{"compound": "La2SnI8", "space_group": "C2/m", "method": "r²SCAN+rVV10", "net moment per formula unit [μB]": 0.00}
{"compound": "Hg2SiO4", "space_group": "I-42d", "method": "HSE06", "net moment per formula unit [μB]": 0.00}
{"compound": "rocksalt zinc monoxide", "method": "r2SCAN", "net moment per formula unit [μB]": 0.00}
{"compound": "La5RhS4", "space_group": "I4/m", "method": "r2SCAN", "net moment per formula unit [μB]": 0.00}
{"compound": "YVO3", "space_group": "Imma", "method": "PBEsol", "remark": "other calculations of this phase find no net moment", "net moment per formula unit [μB]": 2.00}
{"compound": "PtFeNi4", "space_group": "Pmmm", "method": "PBEsol", "remark": "another spin order may be lower", "net moment per formula unit [μB]": 5.51}
{"compound": "Ag2MgF8", "space_group": "P21/c", "method": "r2SCAN", "net moment per formula unit [μB]": 0.00}
{"compound": "CaNiF5", "space_group": "C2/c", "method": "PBE", "net moment per formula unit [μB]": 0.00}
{"compound": "Sc3Si", "space_group": "Pnma", "method": "r2SCAN", "remark": "the magnetic order is undecided", "net moment per formula unit [μB]": 0.00}
{"compound": "linnaeite (cobalt(II,III) sulfide)", "method": "LDA", "net moment per formula unit [μB]": 0.00}
{"compound": "Fe2RhCo", "space_group": "Cmmm", "method": "PBEsol", "remark": "another spin order may be lower", "net moment per formula unit [μB]": 8.47}
{"compound": "Si7Se12S2", "space_group": "Ibam", "method": "HSE06", "net moment per formula unit [μB]": 0.00}